First-principles data

According to DFT-r2SCAN, tetragonal WO3 (P4/ncc) has a valence-band hole effective mass within the ab plane of 4.5 m0 and a hole effective mass along [001] of 1.4 m0.
At the DFT-r2SCAN level, ZnSnTeO6 (P-31c) shows a valence-band hole effective mass within the ab plane of 11 m0 and a hole effective mass along [001] of 2.0 m0.